DFT results

Sr8Mn3N8 (space group #12) was studied in r2SCAN+U, where its unit cell volume (38 atoms) equals 731.5 Å³.